DFT results

| formula | space group | method | unit-cell volume (Z = 1) [Å³] |
|---|---|---|---|
| Ta₂WV | No. 123 | rMS-RPBEl | 64.78 |